1. MnLiI3 (space group #12): r²SCAN+U+rVV10 lithium electric field gradient (V_zz) 0.058 ×10²¹ V/m², η_Q(Li) 0.11, magnitude of C_Q(Li) 0.056 MHz, highest-frequency Li NQR line 0.028 MHz, manganese electric field gradient (V_zz) -1.06 ×10²¹ V/m², η_Q(Mn) 0.14
2. AuAg4Sb (space group #6): HSE06 theoretical band gap 0.00 eV
3. Al9Fe6Ge (space group #99), double counting: fixed, bands: pbesol, kelvin: 600: PBEsol+DMFT at 600 K with a fixed double counting, paramagnetic E_g (DMFT, paramagnetic) 0.0 eV, DMFT mass renormalization 1.31, Sommerfeld coefficient γ per formula unit from DMFT 13.1 mJ/(mol K²), largest long-time local moment (z component, paramagnetic DMFT) 0.21 μ_B, max. local √⟨m_z²⟩ (DMFT) 1.66 μ_B
4. PdBa2H4 (space group #62): r2SCAN Ba 5p orbital occupancy per atom 6.0, occupied Ba 5p band center relative to the valence band maximum -13.28 eV, Pd 4d orbital occupancy per atom 9.5, occupied Pd 4d band center relative to the valence band maximum -2.24 eV, H 1s orbital occupancy per atom 1.5, occupied H 1s band center relative to the valence band maximum -3.40 eV
5. C3HO6Tb (space group #62): r²SCAN+rVV10 Tb 5d orbital occupancy per atom 1.2, occupied Tb 5d band center relative to the valence band maximum -4.25 eV, H 1s orbital occupancy per atom 0.8, occupied H 1s band center relative to the valence band maximum -5.77 eV, C 2p orbital occupancy per atom 1.9, occupied C 2p band center relative to the valence band maximum -6.27 eV
6. Mn2CaAs2 (space group #139): r2SCAN Mn 3d orbital occupancy per atom 5.6, occupied Mn 3d band center relative to the valence band maximum -3.29 eV, As 4s orbital occupancy per atom 1.8, occupied As 4s band center relative to the valence band maximum -11.34 eV, As 4p orbital occupancy per atom 4.5, occupied As 4p band center relative to the valence band maximum -3.26 eV
7. Ba6As2NS (space group P21/c): r²SCAN+rVV10 plasma frequency 0.86 eV, √⟨v_F²⟩ 1.92 ×10⁵ m/s, ρ_0λ product 137 ×10⁻¹⁶ Ω m², minimum plasma frequency 0.74 eV, maximum plasma energy ħω_p 1.04 eV, ρλ product along the best axis 98.8 ×10⁻¹⁶ Ω m²
8. Ag2ReCl6 (space group R-3): HSE06 theoretical band gap 2.53 eV
9. Zn2CaN2 (space group #164), positive charge carriers (holes): HSE06 + SOC Seebeck coefficient at room temperature and a carrier concentration of 1e+18 cm⁻³ 526 μV/K, Seebeck coefficient at room temperature and a carrier concentration of 1e+19 cm⁻³ 330 μV/K, Seebeck coefficient at room temperature and a carrier concentration of 1e+20 cm⁻³ 149 μV/K, Seebeck coefficient at room temperature and a carrier concentration of 1e+21 cm⁻³ 60 μV/K
10. Cs2RbGe2Br7 (space group C2/m), interstitial Ge, in equilibrium with the phases into which the crystal would decompose: r²SCAN+rVV10 with HSE06 band edges (remark: further charges may be stable) formation energy (charge +2, Fermi level at VBM) 0.85 eV, formation energy (charge +1, Fermi level at VBM) 1.50 eV, formation energy (charge 0, Fermi level at VBM) 2.26 eV
11. monoclinic lanthanum tantalate: r2SCAN first-neighbor distance r(Ta–O) 1.92 Å, first-neighbor distance r(La–O) 2.37 Å
12. tin(IV) sulfite (Sn(SO3)2) (space group #205), spin polarisation off: r2SCAN crystal density 3.62 g cm⁻³, cohesive energy 4.25 eV/atom
13. ThTl2I6 (space group #15): r²SCAN+rVV10 E_form -1.10 eV/atom
14. In2Ca2SrBa (space group #164): r2SCAN avg. Bader vol. (Ba) 34.7 Å³, avg. Bader vol. (Sr) 24.3 Å³, avg. Bader vol. (Ca) 19.0 Å³, avg. Bader vol. (In) 63.1 Å³
15. MgIn2Te4 (space group R-3m), at 300 K: r²SCAN+rVV10 grain-interior phonon thermal conductivity parallel to a at 100 nm grain size 3.2 W/(m·K), lattice thermal conductivity along the b axis within a single 100 nm grain 3.2 W/(m·K), phonon thermal conductivity in the c direction inside one 100 nm grain 0.52 W/(m·K)
16. Zn3Cu2Ca (space group #191): r2SCAN mean atomic volume 16.1 A^3/atom
17. B1 zinc oxide, +1% [001] uniaxial strain, lateral dimensions fixed: rigid-ion Morse (force field) strain energy E_s 0.871 meV per atom, longitudinal stress in uniaxial tension (+) or compression (−) 2.998 GPa
18. V3LaO9 (space group #11), point defect Mg_La: r²SCAN with HSE06 band edges (remark: further charges may be stable) ε(1+/1−) − E_v 1.36 eV, E_c − ε(1+/1−) 2.84 eV
19. CrV4 (space group #166): r2SCAN ρλ along the worst axis 7.68 ×10⁻¹⁶ Ω m², transport spin polarization 27 %
20. CdBr3 (space group C2): r2SCAN (remark: doubtful: it relaxed to a cell whose proportions differ from the given one's by over 8%) elastic Debye temperature θ_D 85.91 K
21. Pt8YCa3 (space group #160): r2SCAN elastic stiffness constant C11 250 GPa, elastic stiffness constant C12 111 GPa, elastic stiffness constant C13 102 GPa, elastic stiffness constant C33 260 GPa, elastic stiffness constant C44 59.4 GPa, elastic stiffness constant C14 -14.1 GPa
22. CuAl(Te1−xSex)2 (x = 0.104) (space group #122), disordered solid solution: r²SCAN+rVV10 mixing energy 7.4 meV per atom, mixing enthalpy interaction parameter 0.159 eV per shared site, crystal density 5.28 g cm⁻³, (V − V_Vegard)/V_Vegard 0.0 %
23. CrRb2F5 (space group #62): r²SCAN+U c_V(298 K) 0.546 kJ/(kg K)
24. Mg5PdIn2 (space group I4/mmm): r2SCAN plasma frequency 7.12 eV, √⟨v_F²⟩ 10.7 ×10⁵ m/s, ρ_0λ product 10.9 ×10⁻¹⁶ Ω m², minimum plasma frequency 6.69 eV, maximum plasma energy ħω_p 7.33 eV, ρλ product along the best axis 10.5 ×10⁻¹⁶ Ω m²